| crystal | symmetry | system | functional | remark | mean electron effective mass [m_e] |
|---|---|---|---|---|---|
| trigonal Cl7 Nb3 Te1 | P$\bar{3}$m1 | two-dimensional (2D) nanosheet, 2 layers | r2SCAN+D3(BJ) | doubtful: the result may have an error that comes from the set-up or the analysis | 2.23 |
| orthorhombic Rb3 Sb1 Se4 | Pnma | - | r2SCAN+rVV10 | - | 0.57 |
| cubic C2 N4 Si1 | Pn$\bar{3}$m | +1% biaxial strain in the (001) plane | mBJ | doubtful | 1.42 |
| H2O | C2221 | - | r2SCAN+rVV10 | - | 0.56 |
| Rb2In4IClBr4 | Cmmm | - | GGA-PBEsol | - | 0.34 |
| monoclinic Al2 Se2 Te2 Zn1 | C2 | - | r2SCAN+rVV10 | - | 0.26 |
| monoclinic ordered CdSe$_{0.25}$S$_{0.5}$Te$_{0.25}$ | Cm | - | r2SCAN meta-GGA | - | 0.12 |
| monoclinic ordered Zn$_{0.25}$Cd$_{0.75}$S | Pm | - | r2SCAN meta-GGA | - | 0.17 |
| rhombohedral Co1 N6 Na3 O12 | R$\bar{3}$ | - | r2SCAN+U | - | 4.30 |
| trigonal B2 N1 P1 | P3m1 | - | r2SCAN meta-GGA | - | 0.40 |
| orthorhombic Fe1 H5 Lu1 | Cmcm | - | r2SCAN meta-GGA | - | 1.80 |
| chalcopyrite AgGaSe$_{2}$ | - | +1.5% shear strain between [110] and [001] | GGA-PBEsol | doubtful: the gap is so narrow that the bands may be inverted | 0.04 |
| rhombohedral Cd1 Mg2 O6 Te1 | R3 | - | r2SCAN meta-GGA | - | 0.35 |
| KC3O5N4H | P-1 | - | r2SCAN meta-GGA | - | 15.00 |
| Hg2PO3F | Ibam | - | r2SCAN meta-GGA | - | 0.39 |
| monoclinic S3 Si1 Tl2 | C2/m | - | GGA-PBEsol | doubtful | 0.44 |